Simulation summary

- RbLiHg2Cl6 [R-3]: r2SCAN+rVV10 shifted to the HSE06 gap E_onset (direct absorption, α = 1/μm) 4.32 eV, calculated offset of the absorption onset above the band gap 0.44 eV, E_onset (direct absorption, α = 10/μm) 4.78 eV, α at 589 nm (direct transitions only) 0.00 per μm, ideal PCE at 0.5 μm absorber thickness (direct transitions only) 0.0 %
- TiSi2-type titanium digermanide: DFT-PBEsol lowest zone-center optical phonon frequency (negative if imaginary) 94.12 cm⁻¹
- PrSF(001)/molybdenum diselenide (0001) interface: r2SCAN+rVV10 with HSE06 band edges (remark: 4f levels left out) barrier height for holes going from PrSF to MoSe2 -1.48 eV, barrier height for electrons going from MoSe2 to PrSF -0.808 eV
- Fe3Co2Pt4 [C2/m]: DFT-r2SCAN V/N 13.5 A^3/atom
- SrP [P-62m], at T = 600 K: r2SCAN+rVV10 50% thermal conductivity accumulation frequency 57 cm⁻¹, 90% thermal conductivity accumulation frequency 130 cm⁻¹
- TaFeNiIr [Pmmm]: DFT-r2SCAN density of states at the Fermi level 0.37 per eV per atom
- SiO2/4H-SiC(0001) interface with Ge on the Si site, 1.74×10¹⁴ atoms/cm²: DFT-r2SCAN (remark: an idealized interface; this method failed its lab check) dopant energy at the interface minus that in bulk 4H-SiC -0.12 eV, dopant-induced potential step at the SiO2/SiC interface (positive when SiO2 bands rise relative to SiC) -0.02 eV
- Sc3Hf3FeAs2 [P-62m]: r2SCAN with spin–orbit coupling magnetocrystalline anisotropy constant -0.42 MJ/m³, MAE -0.47 meV per magnetic atom, spin part of the magnetisation 0.21 T